[PBE+D3(BJ)] Cd2ZnCl6 (space group C2/m): unit cell volume = 429.6 Å³, number of atoms in the cell = 18, volume per atom = 23.87 Å³
[PBEsol] Li2 O6 Sb1 Ta1 (space group #146): unit cell volume (hexagonal axes) = 313.3 Å³, number of formula units Z = 3, volume per atom = 10.44 Å³
[r2SCAN] Mo1 O4 Zn1 (space group #12): unit cell volume = 605.8 Å³, number of formula units Z = 8
[PBEsol] Be2HgZnS4 (space group P3m1): unit cell volume = 143.0 Å³, number of formula units Z = 1
[r2SCAN] V3Ge (space group P4/mmm): unit cell volume = 53.72 Å³, number of formula units Z = 1, volume per atom = 13.43 Å³
[r2SCAN] Nb1 O6 Ti2 (space group #162): unit cell volume = 95.76 Å³, number of atoms in the cell = 9, volume per atom = 10.64 Å³
[r2SCAN] Al4 Cu3 Ir4 Mo1 (space group #5): unit cell volume (Z = 2) = 329.5 Å³
[r2SCAN+rVV10] C2 Ta1 Ti1 (space group #166): unit cell volume (hexagonal axes, 12 atoms) = 127.1 Å³, volume per atom = 10.59 Å³
[r2SCAN+rVV10] Cs2AgAu (space group R-3m): unit cell volume (hexagonal axes) = 579.0 Å³, number of formula units Z = 3
[r2SCAN+U+rVV10] Cr1 O11 Si4 (space group #26): unit cell volume = 503.0 Å³, number of atoms in the cell = 32
[rVV10] Bi1 I1 Zn1 (space group #63): unit cell volume = 443.2 Å³, number of atoms in the cell = 12
[r2SCAN] kesterite Cu2ZnGeSe4: unit cell volume (16 atoms) = 348.3 Å³